DFT results

r2SCAN+U predicts that rhombohedral ZnMnF6 (space group R-3) has a heat capacity at 50 K and constant volume of 26.4 J/(mol K), a heat capacity at 100 K and constant volume of 72.8 J/(mol K), a heat capacity at 200 K and constant volume of 132.0 J/(mol K), a heat capacity at 298 K and constant volume of 160.8 J/(mol K), a heat capacity at 600 K and constant volume of 188.0 J/(mol K) and a heat capacity at 1000 K and constant volume of 195.2 J/(mol K). PBEsol+DMFT gives tetragonal HfV3P2 (space group I4mm) (biaxially strained by -0.75% in the (110) plane) a γ of 15.240 mJ/(mol K²). r2SCAN gives Sc4V2Ge3C3 (space group C2/c) an energy above the hull (EAH) of 28 meV per atom, a cohesive energy (E_coh) of 5.73 eV per atom, a DOS(E_F) of 0.44 per eV per atom, an unenhanced Sommerfeld coefficient γ of 12.5 mJ/(mol K²) and a theoretical density of 5.09 g/cm³. r2SCAN predicts that monoclinic Fe2CoGaC (space group C2/m) has an energy above the hull (EAH) of 202 meV per atom, a cohesive energy (E_coh) of 4.85 eV per atom, a DOS(E_F) of 0.50 per eV per atom, an unenhanced Sommerfeld coefficient γ of 5.95 mJ/(mol K²) and a theoretical density of 7.63 g/cm³.